DFT results

| Formula | Space group | Method | Result |
|---|---|---|---|
| Bi2CaPd | #129 | r2SCAN+rVV10 | unit cell volume (Z = 2) 205.9 Å³ |
| KPtAs | P21/c | DFT-r2SCAN | cell volume 312.0 Å³; number of formula units Z 4; volume per atom 26.00 Å³ |
| Ge4Ni3 | #12 | DFT-r2SCAN | unit cell volume 200.6 Å³; number of formula units Z 2 |
| B8Ca23O24Sb8Zn | #143 | r2SCANh | unit cell volume (64 atoms) 1170 Å³ |
| CaGe2PdRu | #119 | DFT-r2SCAN | cell volume 181.6 Å³; number of atoms in the cell 10 |
| θ-Al2O3 | - | rigid-ion Morse (force field) | conventional cell volume 178.7 Å³; number of atoms in the cell 20 |
| Mg4NiRh | P2/m | DFT (LDA) | cell volume 96.72 Å³; number of formula units Z 1 |
| C3Nb4TaV | #8 | DFT-r2SCAN | cell volume (18 atoms) 243.6 Å³; volume per atom 13.54 Å³ |
| GaO3Si | #162 | LAK | unit cell volume 116.6 Å³; number of formula units Z 2 |
| Br6Cs2Ni | #225 | r2SCAN+rVV10 | unit cell volume (36 atoms) 1147 Å³; volume per atom 31.86 Å³ |
| Sc3Zn | Pm-3m | MACE-MPA-0 (machine-learned potential) | unit cell volume (Z = 1) 85.40 Å³; volume per atom 21.35 Å³ |
| Co3Mo2Ru7 | #6 | DFT-PBEsol | volume of the conventional unit cell 154.2 Å³; number of atoms in the cell 12; volume per atom 12.85 Å³ |
| RuY2Zn | #123 | DFT-HSE06 | unit cell volume (4 atoms) 85.08 Å³ |
| Pb2S3Se2Zn3 | #160 | DFT-PBEsol | volume of the conventional unit cell (hexagonal axes) 755.2 Å³; number of formula units Z 3 |
| Mn3O8Zn3 | #12 | DFT-r2SCAN | unit cell volume (28 atoms) 294.0 Å³; volume per atom 10.50 Å³ |
| MnO2Tl | #2 | r2SCAN+U | cell volume 433.4 Å³; number of formula units Z 6 |
| B2 AlOs | - | DFT (LDA) | volume of the unit cell 26.27 Å³; number of atoms in the cell 2 |
| Ag2Al2La | #139 | TM | volume of the unit cell (10 atoms) 209.7 Å³; volume per atom 20.97 Å³ |
| scheelite-type AsLaO4 | - | r2SCAN+D3(BJ)-ATM | cell volume V (Z = 4) 317.8 Å³ |
| Co4GaMg3 | #123 | DFT-PBEsol | unit-cell volume 103.0 Å³; number of atoms in the cell 8 |
| Ni2Re | #63 | DFT-PBEsol | volume of the conventional unit cell 140.0 Å³; number of atoms in the cell 12 |
| γ-CuTi-type AgZr | - | PET-MAD-S 1.6 (machine-learned potential) | unit cell volume 80.54 Å³; number of formula units Z 2 |
| Al3Au2Sr | #191 | DFT-r2SCAN | cell volume V (6 atoms) 119.6 Å³ |
| TiNbCo5Pt | Pmm2 | mBEEF | unit cell volume 94.72 Å³; number of formula units Z 1 |